Computed values

With spin-polarised G0W0@HSE06 (with r2SCAN+U's spin-orbit coupling added), we obtain for 1T-Li2MnO2 (start: HSE06) a HSE06+G0W0 band gap with spin-orbit coupling of 5.50 eV, a splitting between majority- and minority-spin CBMs (HSE06-based G0W0, SOC included) of 0.00 eV and an energy of the lowest unoccupied d state above the CBM (G0W0 on HSE06, with SOC) of 1.33 eV.
Calculations on double perovskite Ba2MnWO6 (Fm-3m) (start: HSE06) with spin-polarised G0W0@HSE06 (with r2SCAN+U's spin-orbit coupling added) yield a HSE06+G0W0 band gap with spin-orbit coupling of 3.91 eV, a splitting between majority- and minority-spin CBMs (HSE06-based G0W0, SOC included) of 0.00 eV and an energy of the lowest unoccupied d state above the CBM (G0W0 on HSE06, with SOC) of 0.00 eV.